First-principles data

Ag2HgSiTe2Se2 [C2, no. 5], Si-site Ga by a hydrogen-like model (on r2SCAN+rVV10's band mass) (remark: a hydrogen-like estimate) => defect's acceptor level, above the valence-band top 0.03 eV, defect's deepest level, from the nearer band edge 0.03 eV
MoSeS [P-3m1, no. 164], Mo-site Nb by a hydrogen-like model (on r2SCAN+rVV10's band mass) (remark: a hydrogen-like estimate) => defect's acceptor level, above the valence-band top 0.10 eV, defect's deepest level, from the nearer band edge 0.10 eV
MgBeSi2P4 [I-4, no. 82], Mg-site Ag by r2SCAN, against HSE06's band edges => defect's acceptor level, above the valence-band top 0.77 eV, defect's deepest level, from the nearer band edge 0.77 eV, peak of the defect's emission 1.06 eV, defect's classical barrier to capture 1.88 eV
ordered InSb0.5As0.5 [P-4m2, no. 115], As-site Sn by r2SCAN+rVV10, against HSE06's band edges => defect's acceptor level, above the valence-band top 0.05 eV, defect's deepest level, from the nearer band edge 0.05 eV
Bi4As2Se3 [P-3m1, no. 164], Bi-site Mn by r2SCAN+rVV10, against HSE06's band edges => defect's acceptor level, above the valence-band top 0.18 eV, defect's deepest level, from the nearer band edge 0.18 eV
Bi2Si2O7 [C2/m, no. 12], F at an interstitial site by r2SCAN, against HSE06's band edges => defect's acceptor level, above the valence-band top 0.39 eV, defect's deepest level, from the nearer band edge 0.39 eV
MgZn3S4 [P-43m], Li on Zn's site by r2SCAN, against HSE06's band edges => defect's acceptor level, above the valence-band top 0.52 eV, defect's deepest level, from the nearer band edge 0.52 eV
As2Te2Se [R-3m, no. 166], S at an interstitial site by r2SCAN+rVV10, against HSE06's band edges (remark: relaxed again to a volume 8% larger than its try's) => defect's acceptor level, above the valence-band top 0.59 eV, defect's deepest level, from the nearer band edge 0.23 eV
AgMg2AlTe4 [I-42m], As on Te's site by r2SCAN+rVV10, against HSE06's band edges => defect's acceptor level, above the valence-band top 0.89 eV, defect's deepest level, from the nearer band edge 0.89 eV
stannite-type CuZn2InS4, In-site Fe by r2SCAN, against HSE06's band edges => defect's acceptor level, above the valence-band top 1.32 eV, defect's deepest level, from the nearer band edge 0.73 eV
ordered Ba0.25Sr0.75TiO3 [I4mm, no. 107], Ti-site Lu by r2SCAN, against HSE06's band edges => defect's acceptor level, above the valence-band top 0.32 eV, defect's deepest level, from the nearer band edge 0.32 eV, peak of the defect's emission 1.98 eV, defect's classical barrier to capture 0.94 eV